Computed values

PBE run on CdInAlO4 [Imma] finished: cell volume V = 350.2 Å³, number of formula units Z = 4
MACE-MPA-0 (machine-learned potential) run on BiCu3Te4 [P-43m] finished: cell volume V = 236.1 Å³, number of formula units Z = 1
r²SCAN+rVV10 run on PuDy3K4S8 [R-3m] finished: cell volume V (hexagonal axes) = 1235 Å³, number of atoms in the cell = 48
r²SCAN run on AlW2B2 [I-4m2] finished: cell volume V (20 atoms) = 221.4 Å³
PET-MAD-S 1.6+D3(BJ) (machine-learned potential) run on Y2CF2 [P-3m1] finished: cell volume V (Z = 1) = 73.37 Å³
r²SCAN+SOC run on Cs4ZnSb2 [R-3m] finished: cell volume V (hexagonal axes) = 1121 Å³, number of formula units Z = 3
r²SCAN+D4 run on γ-indium monoselenide finished: cell volume V (hexagonal axes) = 357.8 Å³, number of formula units Z = 6, volume per atom = 29.82 Å³
LDA run on Ge2SnSSe2 [C2] finished: cell volume V (Z = 2) = 265.3 Å³
r²SCAN run on AlNiTi2 [I4/mmm] finished: cell volume V (Z = 4) = 233.1 Å³
EAM (force field) run on Pt3Co [Pmmn] finished: cell volume V = 112.2 Å³, number of atoms in the cell = 8
HSE06 run on Sn5GeSiC3 [Cm] finished: cell volume V = 399.8 Å³, number of formula units Z = 2, volume per atom = 19.99 Å³
r²SCAN run on MnSrN2 [P21/c] finished: cell volume V = 230.7 Å³, number of atoms in the cell = 16
r²SCAN+rVV10 run on Cu2RbCsO2 [Amm2] finished: cell volume V = 289.7 Å³, number of formula units Z = 2
PBEsol run on Ga2AlMn6V3 [Immm] (remark: doubtful) finished: cell volume V = 283.0 Å³, number of formula units Z = 2
r²SCAN run on Bi4Zr5 [P63/mcm] finished: cell volume V (18 atoms) = 430.7 Å³
vdW-DF-cx run on diamond cubic silicon finished: cell volume V = 164.9 Å³, number of atoms in the cell = 8